La3InO6 in Cmc21 by HSE06 -> calculated minimum direct band gap 4.41 eV, calculated band gap including spin-orbit coupling 4.24 eV
Tl4RaSe7 in Pmn21 by HSE06 -> calculated minimum direct band gap 0.97 eV, calculated band gap including spin-orbit coupling 0.90 eV
Ca2MnNbO6 in P21/c by HSE06 -> calculated minimum direct band gap 2.34 eV
PdCrTiO6 in P42nm by HSE06 -> calculated minimum direct band gap 1.95 eV
AgPd2Se3 in P-3m1 by HSE06 -> calculated minimum direct band gap 0.39 eV, calculated band gap including spin-orbit coupling 0.16 eV
Sr3Al3TaSi2O14 in P321 by GW (G0W0 from r2SCAN) -> calculated minimum direct band gap 7.58 eV, spectral weight of the quasiparticle peak at the VBM 0.78, Z factor at the conduction band edge 0.83, calculated band gap including spin-orbit coupling 7.48 eV, calculated spin-orbit-corrected direct band-gap energy 7.53 eV
Zn3Fe2Al4Te12 in P1 by HSE06 -> calculated minimum direct band gap 1.32 eV, calculated band gap including spin-orbit coupling 1.20 eV
Dy2GeI2 in P-3m1 by HSE06 (remark: 4f levels left out) -> calculated minimum direct band gap 0.89 eV
Rb2KPaF8 in I-4m2 by HSE06 -> calculated minimum direct band gap 6.78 eV, calculated band gap including spin-orbit coupling 6.60 eV, calculated spin-orbit-corrected direct band-gap energy 6.61 eV
Na2Cu(SeO4)2 in P-1 by r2SCAN+U -> calculated minimum direct band gap 2.93 eV
K2Co3ScF12 in C2/m by HSE06 -> calculated minimum direct band gap 1.34 eV
YWO4 in Cmmm by HSE06 -> calculated minimum direct band gap 2.14 eV, crystallographic density Dx 7.20 g/cm3, energy relative to competing phases 149 meV/atom
KNaMgH4 in Cmcm by HSE06 -> calculated minimum direct band gap 4.65 eV, calculated band gap including spin-orbit coupling 4.45 eV
NaRu(PO4)2 in R-3 by HSE06 -> calculated minimum direct band gap 2.10 eV
ordered Ba0.5Sr0.5O2 in C2/m by HSE06 -> calculated minimum direct band gap 4.08 eV
Cs2RbGaBi2 in Ibam by HSE06 -> calculated minimum direct band gap 0.70 eV, calculated band gap including spin-orbit coupling 0.20 eV, calculated spin-orbit-corrected direct band-gap energy 0.24 eV